[r2SCAN] Tl2ZrW3O12 (C2): electric field gradient V_zz at Tl = 12.2 ×10²¹ V/m², Tl-site field-gradient asymmetry parameter = 0.92, electric field gradient V_zz at Zr = -2.79 ×10²¹ V/m², Zr-site field-gradient asymmetry parameter = 0.64, absolute value of eQV_zz/h at the zirconium nucleus = 11.9 MHz, frequency of the uppermost Zr NQR line = 3.33 MHz
[r2SCAN] tetragonal Au4 Pd1 Pt4 (I4/mmm): electric field gradient V_zz at Pd = -1.72 ×10²¹ V/m², Pd-site field-gradient asymmetry parameter = 0.00, absolute value of eQV_zz/h at the palladium nucleus = 27.5 MHz, frequency of the uppermost Pd NQR line = 8.26 MHz
[r2SCAN] rhombohedral Ge1 Ru3 Y2 (R-3m): electric field gradient V_zz at Y = -1.24 ×10²¹ V/m², Y-site field-gradient asymmetry parameter = 0.00, electric field gradient V_zz at Ru = 6.41 ×10²¹ V/m², Ru-site field-gradient asymmetry parameter = 0.92, absolute value of eQV_zz/h at the ruthenium nucleus = 71.3 MHz, frequency of the uppermost Ru NQR line = 19.1 MHz
[r2SCAN] tetragonal Cu1 Ni2 Zn1 (P4/mmm): electric field gradient V_zz at Ni = -1.91 ×10²¹ V/m², Ni-site field-gradient asymmetry parameter = 0.53, absolute value of eQV_zz/h at the nickel nucleus = 7.47 MHz, frequency of the uppermost Ni NQR line = 3.91 MHz, electric field gradient V_zz at Cu = -2.09 ×10²¹ V/m², Cu-site field-gradient asymmetry parameter = 0.00
[r2SCAN] ThRe4P2 (Cmmm): electric field gradient V_zz at Th = -21.7 ×10²¹ V/m², Th-site field-gradient asymmetry parameter = 0.28, absolute value of eQV_zz/h at the thorium nucleus = 1632 MHz, frequency of the uppermost Th NQR line = 482 MHz, electric field gradient V_zz at P = 5.89 ×10²¹ V/m², P-site field-gradient asymmetry parameter = 0.30
[r2SCAN] tetragonal Cr4 Ga1 V5 (P4/mmm): electric field gradient V_zz at Ga = -4.01 ×10²¹ V/m², Ga-site field-gradient asymmetry parameter = 0.00, absolute value of eQV_zz/h at the gallium nucleus = 16.6 MHz, frequency of the uppermost Ga NQR line = 8.30 MHz
[r2SCAN] hexagonal Cu2 Ga3 Sr1 (P6/mmm): electric field gradient V_zz at Sr = 3.95 ×10²¹ V/m², Sr-site field-gradient asymmetry parameter = 0.00, absolute value of eQV_zz/h at the strontium nucleus = 29.1 MHz, frequency of the uppermost Sr NQR line = 4.85 MHz, electric field gradient V_zz at Cu = -0.70 ×10²¹ V/m², Cu-site field-gradient asymmetry parameter = 0.00
[r2SCAN+rVV10] tetragonal As2 Ba1 Mg1 (I4/mmm): electric field gradient V_zz at Ba = -2.74 ×10²¹ V/m², Ba-site field-gradient asymmetry parameter = 0.00, absolute value of eQV_zz/h at the barium nucleus = 15.7 MHz, frequency of the uppermost Ba NQR line = 7.83 MHz, electric field gradient V_zz at Mg = 0.11 ×10²¹ V/m², Mg-site field-gradient asymmetry parameter = 0.00
[r2SCAN+rVV10] monoclinic Cl4 Na1 Y1 (P2/c): electric field gradient V_zz at Na = -0.37 ×10²¹ V/m², Na-site field-gradient asymmetry parameter = 0.18, absolute value of eQV_zz/h at the sodium nucleus = 0.930 MHz, frequency of the uppermost Na NQR line = 0.468 MHz, electric field gradient V_zz at Y = 2.44 ×10²¹ V/m², Y-site field-gradient asymmetry parameter = 0.88
[r2SCAN+rVV10] Cs2PoI6 (Fm-3m): electric field gradient V_zz at Cs = 0.00 ×10²¹ V/m², electric field gradient V_zz at Po = 0.00 ×10²¹ V/m², electric field gradient V_zz at I = 54.5 ×10²¹ V/m², I-site field-gradient asymmetry parameter = 0.00, absolute value of eQV_zz/h at the iodine nucleus = 906 MHz, frequency of the uppermost I NQR line = 272 MHz
[r2SCAN+rVV10] monoclinic Sb2CNH3F14 (P21/m): electric field gradient V_zz at C = -1.07 ×10²¹ V/m², C-site field-gradient asymmetry parameter = 0.11, electric field gradient V_zz at N = 2.54 ×10²¹ V/m², N-site field-gradient asymmetry parameter = 0.19, absolute value of eQV_zz/h at the nitrogen nucleus = 1.25 MHz, frequency of the uppermost N NQR line = 1.00 MHz
[r2SCAN] ZnGe2As3 (Cc): electric field gradient V_zz at Zn = 1.01 ×10²¹ V/m², Zn-site field-gradient asymmetry parameter = 0.97, absolute value of eQV_zz/h at the zinc nucleus = 2.99 MHz, frequency of the uppermost Zn NQR line = 0.794 MHz
[r2SCAN+rVV10] triclinic C17H19IN2O (P-1): electric field gradient V_zz at O = -16.9 ×10²¹ V/m², O-site field-gradient asymmetry parameter = 0.04, absolute value of eQV_zz/h at the oxygen nucleus = 10.4 MHz, frequency of the uppermost O NQR line = 3.13 MHz, electric field gradient V_zz at I = 108 ×10²¹ V/m², I-site field-gradient asymmetry parameter = 0.11
[r2SCAN+U] P2-type sodium cobalt oxide: electric field gradient V_zz at Na = -1.82 ×10²¹ V/m², Na-site field-gradient asymmetry parameter = 0.00, absolute value of eQV_zz/h at the sodium nucleus = 4.58 MHz, frequency of the uppermost Na NQR line = 2.29 MHz, electric field gradient V_zz at Co = -0.67 ×10²¹ V/m², Co-site field-gradient asymmetry parameter = 0.00
[r2SCAN+rVV10] monoclinic C11H21N2O5P (P21): electric field gradient V_zz at P = 5.23 ×10²¹ V/m², P-site field-gradient asymmetry parameter = 0.94
[r2SCAN+rVV10] Bi2S2ICl (Pmm2): electric field gradient V_zz at I = -35.7 ×10²¹ V/m², I-site field-gradient asymmetry parameter = 0.36, absolute value of eQV_zz/h at the iodine nucleus = 593 MHz, frequency of the uppermost I NQR line = 174 MHz, electric field gradient V_zz at Cl = -8.40 ×10²¹ V/m², Cl-site field-gradient asymmetry parameter = 0.39
[r2SCAN] Y3CoNi (C2/m): electric field gradient V_zz at Co = 3.43 ×10²¹ V/m², Co-site field-gradient asymmetry parameter = 0.79, absolute value of eQV_zz/h at the cobalt nucleus = 34.8 MHz, frequency of the uppermost Co NQR line = 6.96 MHz, electric field gradient V_zz at Ni = -3.96 ×10²¹ V/m², Ni-site field-gradient asymmetry parameter = 0.10
[r2SCAN] Er2Ni21B6 (Fm-3m): electric field gradient V_zz at Er = 0.00 ×10²¹ V/m², electric field gradient V_zz at B = 0.21 ×10²¹ V/m², B-site field-gradient asymmetry parameter = 0.00, absolute value of eQV_zz/h at the boron nucleus = 0.207 MHz, frequency of the uppermost B NQR line = 0.104 MHz
[r2SCAN] tetragonal Ba3 Co1 F1 N2 (P4/mmm): electric field gradient V_zz at Co = -8.78 ×10²¹ V/m², Co-site field-gradient asymmetry parameter = 0.00, absolute value of eQV_zz/h at the cobalt nucleus = 89.2 MHz, frequency of the uppermost Co NQR line = 19.1 MHz, electric field gradient V_zz at N = -2.06 ×10²¹ V/m², N-site field-gradient asymmetry parameter = 0.00
[r2SCAN+rVV10] cubic Sc1 Te8 Y6 (Fm-3m): electric field gradient V_zz at Y = -0.70 ×10²¹ V/m², Y-site field-gradient asymmetry parameter = 0.84, electric field gradient V_zz at Sc = 0.00 ×10²¹ V/m²
[r2SCAN+rVV10] AgCuZnGeTe4 (I-4): electric field gradient V_zz at Ag = -0.99 ×10²¹ V/m², Ag-site field-gradient asymmetry parameter = 0.00, electric field gradient V_zz at Cu = -1.41 ×10²¹ V/m², Cu-site field-gradient asymmetry parameter = 0.00, absolute value of eQV_zz/h at the copper nucleus = 7.49 MHz, frequency of the uppermost Cu NQR line = 3.74 MHz
[r2SCAN+rVV10] tetragonal Bi1 Te1 Y1 (I4/mmm): electric field gradient V_zz at Te = -6.79 ×10²¹ V/m², Te-site field-gradient asymmetry parameter = 0.00
[r2SCAN] orthorhombic Hf2 N4 Sr1 Zn1 (Cmcm): electric field gradient V_zz at Sr = -3.88 ×10²¹ V/m², Sr-site field-gradient asymmetry parameter = 0.58, absolute value of eQV_zz/h at the strontium nucleus = 28.6 MHz, frequency of the uppermost Sr NQR line = 4.63 MHz, electric field gradient V_zz at Zn = -3.05 ×10²¹ V/m², Zn-site field-gradient asymmetry parameter = 0.65
[r2SCAN+rVV10] monoclinic Ag2 Cl8 Na1 Os1 (P2/m): electric field gradient V_zz at Na = -0.93 ×10²¹ V/m², Na-site field-gradient asymmetry parameter = 0.72, absolute value of eQV_zz/h at the sodium nucleus = 2.35 MHz, frequency of the uppermost Na NQR line = 1.27 MHz, Ag-site field-gradient asymmetry parameter = 0.12
[r2SCAN] TiTa8 (I4/mmm): electric field gradient V_zz at Ti = 0.35 ×10²¹ V/m², Ti-site field-gradient asymmetry parameter = 0.01, absolute value of eQV_zz/h at the titanium nucleus = 2.11 MHz, frequency of the uppermost Ti NQR line = 0.452 MHz
[r2SCAN] tetragonal Co2 Ta1 Ti3 (P4/mmm): electric field gradient V_zz at Ta = 2.74 ×10²¹ V/m², Ta-site field-gradient asymmetry parameter = 0.00, absolute value of eQV_zz/h at the tantalum nucleus = 210 MHz, frequency of the uppermost Ta NQR line = 45.0 MHz, electric field gradient V_zz at Co = -0.54 ×10²¹ V/m², Co-site field-gradient asymmetry parameter = 0.00
[r2SCAN+U] rhombohedral Hf1 Ni1 O6 Tl2 (R3): electric field gradient V_zz at Ni = -0.159 ×10²¹ V/m², Ni-site field-gradient asymmetry parameter = 0.03, absolute value of eQV_zz/h at the nickel nucleus = 0.625 MHz, frequency of the uppermost Ni NQR line = 0.312 MHz, electric field gradient V_zz at Hf = 3.70 ×10²¹ V/m², Hf-site field-gradient asymmetry parameter = 0.01
[r2SCAN+U] monoclinic Hf1 Mn1 O6 Y2 (P21/c): electric field gradient V_zz at Hf = -9.65 ×10²¹ V/m², Hf-site field-gradient asymmetry parameter = 0.77, absolute value of eQV_zz/h at the hafnium nucleus = 786 MHz, frequency of the uppermost Hf NQR line = 158 MHz
[r2SCAN] FeCuGe4 (I4/mcm): electric field gradient V_zz at Fe = 2.10 ×10²¹ V/m², Fe-site field-gradient asymmetry parameter = 0.00, electric field gradient V_zz at Cu = -4.33 ×10²¹ V/m², Cu-site field-gradient asymmetry parameter = 0.00, absolute value of eQV_zz/h at the copper nucleus = 23.0 MHz, frequency of the uppermost Cu NQR line = 11.5 MHz
[r2SCAN] Pd8CuSb2 (Immm): electric field gradient V_zz at Cu = 0.77 ×10²¹ V/m², Cu-site field-gradient asymmetry parameter = 0.72, absolute value of eQV_zz/h at the copper nucleus = 4.09 MHz, frequency of the uppermost Cu NQR line = 2.21 MHz, electric field gradient V_zz at Sb = -2.72 ×10²¹ V/m², Sb-site field-gradient asymmetry parameter = 0.52
[r2SCAN] HfZr2InB (P4/mmm): electric field gradient V_zz at B = -0.01 ×10²¹ V/m²
[r2SCAN] orthorhombic Ni2 Pt3 Ta3 (Immm): electric field gradient V_zz at Ni = -2.21 ×10²¹ V/m², Ni-site field-gradient asymmetry parameter = 0.67, absolute value of eQV_zz/h at the nickel nucleus = 8.65 MHz, frequency of the uppermost Ni NQR line = 4.64 MHz